Hf4FeN2 [Cmcm] was studied in r2SCAN, where its nearest neighbours (Hf–N) equals 2.22 Å and its nearest neighbours (Hf–Fe) equals 2.53 Å. SrCr10O15 [Cmce, No. 64] was studied in r²SCAN+U, where its mean Bader basin volume (Sr) equals 17.7 Å³, its mean Bader basin volume (Cr) equals 7.9 Å³ and its mean Bader basin volume (O) equals 11.7 Å³. Within r2SCAN, La2RhIrAl4 [Amm2, No. 38] (remark: metallic, and in good metals electrons carry most of the heat) is found to have a bulk over shear modulus of 2.30, a longitudinal sound speed of 4.39 km/s, a transverse sound speed of 2.30 km/s, a mean sound speed of 2.58 km/s, a Debye temperature of 279 K and a minimum lattice thermal conductivity of 0.66 W/(m K). MgPd6Al8 [R-3, No. 148] was studied in r2SCAN, where its mean Bader charge (Mg) equals 1.59 e, its mean Bader charge (Pd) equals -2.53 e and its mean Bader charge (Al) equals 1.70 e. pavonite (AgBi3S5) was studied in r2SCAN, where its mean Bader basin volume (Ag) equals 20.1 Å³, its mean Bader basin volume (Bi) equals 22.9 Å³ and its mean Bader basin volume (S) equals 27.3 Å³. Within HSE06, Zr2WTi3 [R-3m, No. 166] (remark: without LO-TO splitting) is found to have a top optical phonon of 222 cm⁻¹. Within r2SCAN, Sc4CoAl [F-43m, No. 216] is found to have a shear modulus of 31.2 GPa, a Young's modulus of 82.4 GPa, a Poisson ratio of 0.32, a density of 3.69 g/cm³ and a hydrostatic bulk modulus of 77.3 GPa. Within r2SCAN, Cr3GaN [P21/m] is found to have a volume of 12.2 Å³ per atom. CrIr3 [Pm-3m] (+1.5% biaxial strain in the (110) plane, other dimensions held) was studied in PET-OMat-S (machine-learned potential), where its lowest optical phonon at the zone centre (negative if imaginary) equals 93.51 cm⁻¹. the BaO (100)/KHoS2 (10-14) interface, coincidence cell 2 was studied in r²SCAN+rVV10, where its work of separation equals 0.568 J/m², its shortest distance across equals 2.11 Å and its interface dipole equals -1.44 eV. HfZrAu2 [P4mm] was studied in r2SCAN, where its bulk modulus equals 145 GPa. Within HSE06, Cs3In2I7 [I4/mmm, No. 139] is found to have a theoretical band gap of 0.00 eV. Within r²SCAN+rVV10, the GaSe/ZrNBr vdW heterojunction is found to have a binding energy of 12.66 meV/Å², a spacing of 3.599 Å and an interface dipole of 0.039 eV. Zr2FeSb [P2_1/m, No. 11] was studied in r2SCAN, where its sizes of spin moments (with spin-orbit coupling, Fe) equals 2.22 μB. Within r²SCAN+rVV10, wurtzite InAs [P63mc] is found to have a specific heat at 300 K of 0.251 J/(g K). LuBi2O4I [P4/mmm, No. 123] was studied in r2SCAN, where its elastic constant (C11) equals 171 GPa, its elastic constant (C12) equals 86.5 GPa, its elastic constant (C13) equals 34.2 GPa, its elastic constant (C33) equals 87.5 GPa, its elastic constant (C44) equals 28.8 GPa and its elastic constant (C66) equals 86.3 GPa. natrotantite (Na2Ta4O11) was studied in r2SCAN, where its nearest neighbours (Ta–O) equals 1.96 Å and its nearest neighbours (Na–O) equals 2.45 Å. TaAu [P4/mmm, No. 123] (fixed TaPt cell) was studied in r2SCAN, where its resistivity times mean free path, ρλ (in the basal plane) equals 5.830 10⁻¹⁶ Ω m² and its resistivity times mean free path, ρλ (along c) equals 13.03 10⁻¹⁶ Ω m². Within r²SCAN with HSE06 band edges, Dy on Mg's site in Mg2Mo3O8 [P63mc] (site 2b at 1/3 2/3 0.44, in the growth that favours it most) (remark: further charges may be stable) is found to have a formation energy with Fermi level in mid gap of 0.75 eV. Within r2SCAN, Li2CuW2O8 [P-1] (at 600 K) is found to have a frequency below which heat is carried in 100 nm grains (50%) of 66 cm-1 and a frequency below which heat is carried in 100 nm grains (90%) of 361 cm-1. Holes in zircon-type lanthanum orthovanadate was studied in r²SCAN+SOC, where its Seebeck coefficient at 300 K (doping 1e+18 per cm³) equals 754 μV/K, its Seebeck coefficient at 300 K (doping 1e+19 per cm³) equals 556 μV/K, its Seebeck coefficient at 300 K (doping 1e+20 per cm³) equals 359 μV/K and its Seebeck coefficient at 300 K (doping 1e+21 per cm³) equals 168 μV/K. La2YIn3Se6 [C2/m, No. 12] was studied in HSE06, where its theoretical band gap equals 1.46 eV. Within r2SCAN, Rb2Ca2O3 [P2_1/c, No. 14] is found to have an energy of formation of -2.23 eV per atom. Within r2SCAN, TiMoAs2 [P2_1/m, No. 11] is found to have a bulk modulus of 144 GPa.